Calculations on KHg₄Ga₅Se₆S₆ (P1, triclinic) with r²SCAN yield a conventional cell volume (Z = 1) of 561.4 Å³.
Calculations on Pd₂Cu₉Au₂Zn₃Sb₂ (I4/mmm, tetragonal) with r²SCAN yield a conventional cell volume (Z = 2) of 517.3 Å³.
With LDA, we obtain for δ-NbN a conventional cell volume (Z = 4) of 84.72 Å³ and a volume per atom of 10.59 Å³.
With HSEsol, we obtain for Ga₄TiO₈ (C2/m, monoclinic) a conventional cell volume (26 atoms) of 283.4 Å³.